Within r2SCAN with HSE06 band edges, a Cl_O center in barytocalcite barium calcium carbonate (Wyck. 2e, frac. coords [0.64, 0.25, 0.51]) (remark: further charges may be stable) is found to have a N_unpaired (q = +1) of 0.00, a N_unpaired (q = 0) of 1 and a N_unpaired (q = -1) of 0.00.

A N_O center in orthorhombic Mg2(BO3)F [No. 62] (Wyckoff position 4c at (0.24, 0.25, 0.0)) was studied in r2SCAN with HSE06 band edges, where its N_unpaired (q = 0) equals 1 and its N_unpaired (q = -1) equals 0.00.

Within r2SCAN with HSE06 band edges, a Va_Hf center in rutile hafnium(IV) oxide (remark: further charges may be stable) is found to have a N_unpaired (q = +1) of 1 and a N_unpaired (q = -4) of 0.00.

Within r2SCAN with HSE06 band edges, a Eu_In center in orthorhombic indium aluminum nitride (In2AlN3) [No. 36] (remark: further charges may be stable) is found to have a N_unpaired (q = 0) of 6.

Mg on Y's site in Ba2YTaO6 [I4/m] was studied in r2SCAN with HSE06 band edges, where its N_unpaired (q = +2) equals 1, its N_unpaired (q = +1) equals 0.00 and its N_unpaired (q = -1) equals 0.00.

Within r2SCAN with HSE06 band edges, a Va_Ga center in orthorhombic perovskite YGaO3 (remark: further charges may be stable) is found to have a N_unpaired (q = +1) of 0.00, a N_unpaired (q = -2) of 1 and a N_unpaired (q = -3) of 0.00.

Within r2SCAN+rVV10 with HSE06 band edges, Mg on Y's site in YGaS3 [Ama2] is found to have a N_unpaired (q = +1) of 0.00, a N_unpaired (q = 0) of 1 and a N_unpaired (q = -1) of 0.00.

Within r2SCAN+rVV10 with HSE06 band edges, Si on Al's site in AgCdAlTe3 [Cm] is found to have a N_unpaired (q = +1) of 0.00, a N_unpaired (q = 0) of 1 and a N_unpaired (q = -1) of 0.00.

Within r2SCAN with HSE06 band edges, Cu on Zn's site in Cu2ZnSiS4 [Pmn21] is found to have a N_unpaired (q = 0) of 1 and a N_unpaired (q = -1) of 0.00.

Within r2SCAN with HSE06 band edges, a S_i center in perovskite calcium zirconium sulfide is found to have a N_unpaired (q = +6) of 0.00, a N_unpaired (q = +4) of 0.00, a N_unpaired (q = +3) of 1, a N_unpaired (q = +2) of 0.00, a N_unpaired (q = 0) of 0.00 and a N_unpaired (q = -2) of 0.00.

Within r2SCAN with HSE06 band edges, a Mo_V center in orthorhombic SrVO2(SeO3)F [No. 61] is found to have a N_unpaired (q = +1) of 0.00 and a N_unpaired (q = 0) of 1.

A Va_Sb center in tetragonal Al2SbAs [No. 122] was studied in r2SCAN+rVV10 with HSE06 band edges (remark: further charges may be stable), where its N_unpaired (q = +3) equals 0.00, its N_unpaired (q = +1) equals 0.00, its N_unpaired (q = -1) equals 0.00 and its N_unpaired (q = -2) equals 1.

Sn on Bi's site in Ca2BiO2(AsO4) [Cmc21] was studied in r2SCAN with HSE06 band edges, where its N_unpaired (q = +1) equals 0.00, its N_unpaired (q = 0) equals 1 and its N_unpaired (q = -1) equals 0.00.

A C_As center in cubic Al4Sb3As [No. 215] was studied in r2SCAN+rVV10 with HSE06 band edges, where its N_unpaired (q = 0) equals 1 and its N_unpaired (q = -1) equals 0.00.

Within r2SCAN with HSE06 band edges, a Va_Pd center in orthorhombic niobium palladium selenide (Nb2Pd3Se8) [No. 55] (2a position with (x, y, z) = (0, 0, 0)) is found to have a N_unpaired (q = +2) of 0.00, a N_unpaired (q = -1) of 1 and a N_unpaired (q = -2) of 0.00.

A Va_Mg center in trigonal BaAg2MgV2O8 [No. 147] was studied in r2SCAN with HSE06 band edges, where its N_unpaired (q = +2) equals 0.00, its N_unpaired (q = +1) equals 1, its N_unpaired (q = 0) equals 2, its N_unpaired (q = -1) equals 1 and its N_unpaired (q = -2) equals 0.00.

A Ba_Sr center in orthorhombic barium strontium oxide (Ba3SrO4) [No. 65] was studied in r2SCAN with HSE06 band edges (remark: Its formation energy is below zero at every Fermi level, so either the crystal takes up this defect in bulk, or a competing phase that would limit it isn't listed), where its N_unpaired (q = +1) equals 1 and its N_unpaired (q = 0) equals 0.00.

Within r2SCAN with HSE06 band edges, a Va_Sn center in tetragonal SnGeO4 [No. 109] is found to have a N_unpaired (q = +1) of 1, a N_unpaired (q = 0) of 0.00, a N_unpaired (q = -3) of 1 and a N_unpaired (q = -4) of 0.00.

A H_i center in monoclinic calcium indium fluoride (CaInF5) [No. 15] was studied in r2SCAN with HSE06 band edges, where its N_unpaired (q = +1) equals 0.00, its N_unpaired (q = 0) equals 1 and its N_unpaired (q = -1) equals 0.00.

S on Cl's site in Ca(OH)Cl [P63mc] was studied in r2SCAN with HSE06 band edges (remark: further charges may be stable), where its N_unpaired (q = +3) equals 0.00, its N_unpaired (q = +1) equals 0.00, its N_unpaired (q = 0) equals 1 and its N_unpaired (q = -1) equals 0.00.

A P_S center in 4H-stannic sulfide (2a position with (x, y, z) = (0, 0, 0.12)) was studied in r2SCAN+rVV10 with HSE06 band edges (remark: further charges may be stable), where its N_unpaired (q = +3) equals 0.00, its N_unpaired (q = 0) equals 1 and its N_unpaired (q = -1) equals 0.00.

Within r2SCAN+rVV10 with HSE06 band edges, a Zr_Bi center in bismuthinite (bismuth sulphide) [No. 62] (Wyckoff position 4c at (0.01, 0.25, 0.17)) (remark: further charges may be stable) is found to have a N_unpaired (q = +2) of 1, a N_unpaired (q = +1) of 0.00 and a N_unpaired (q = -1) of 0.00.

A C_As center in hexagonal trisodium arsenide [No. 194] was studied in r2SCAN with HSE06 band edges, where its N_unpaired (q = +2) equals 1, its N_unpaired (q = +1) equals 2 and its N_unpaired (q = 0) equals 1.

Within r2SCAN with HSE06 band edges, a Sc_i center in tetragonal lithium scandium oxide [No. 141] (remark: further charges may be stable) is found to have a N_unpaired (q = +3) of 0.00, a N_unpaired (q = +2) of 1, a N_unpaired (q = +1) of 2 and a N_unpaired (q = 0) of 3.

Within r2SCAN with HSE06 band edges, a N_S center in monoclinic calcium lanthanum gallium sulfide (CaLaGa3S7) [No. 4] (2a position with (x, y, z) = (0.3, 0.62, 0.73)) (remark: further charges may be stable) is found to have a N_unpaired (q = 0) of 1 and a N_unpaired (q = -1) of 0.00.

S vacancy in AuGaS2 [Cc] (site 4a at 0.26 0.17 0.77) was studied in r2SCAN with HSE06 band edges (remark: further charges may be stable), where its N_unpaired (q = 0) equals 0.00 and its N_unpaired (q = -1) equals 1.

Within r2SCAN+rVV10 with HSE06 band edges, W on Se's site in 2H-WSe2 [P63/mmc] (remark: further charges may be stable) is found to have a N_unpaired (q = +1) of 1, a N_unpaired (q = 0) of 2 and a N_unpaired (q = -1) of 1.

Within r2SCAN with HSE06 band edges, a Li_Mg center in tetragonal MgHgSi2P4 [No. 82] is found to have a N_unpaired (q = 0) of 1 and a N_unpaired (q = -1) of 0.00.

Within r2SCAN+rVV10 with HSE06 band edges, a Va_P center in rock-salt lanthanum monophosphide [No. 225] (remark: further charges may be stable; Its formation energy is below zero at every Fermi level, so either the crystal takes up this defect in bulk, or a competing phase that would limit it isn't listed) is found to have a N_unpaired (q = +3) of 0.00 and a N_unpaired (q = +2) of 1.

A S_i center in monoclinic Cu10Te4S13 [No. 8] was studied in r2SCAN with HSE06 band edges, where its N_unpaired (q = +2) equals 0.00, its N_unpaired (q = +1) equals 1, its N_unpaired (q = 0) equals 0.00 and its N_unpaired (q = -2) equals 0.00.

A B_Zr center in hafnium zirconate [No. 4] was studied in r2SCAN with HSE06 band edges, where its N_unpaired (q = +3) equals 0.00, its N_unpaired (q = +2) equals 1, its N_unpaired (q = +1) equals 0.00, its N_unpaired (q = 0) equals 1 and its N_unpaired (q = -1) equals 0.00.

A Nb_W center in tetragonal tungsten(VI) oxytetrafluoride [No. 79] was studied in r2SCAN+rVV10 with HSE06 band edges (remark: further charges may be stable), where its N_unpaired (q = 0) equals 1 and its N_unpaired (q = -1) equals 0.00.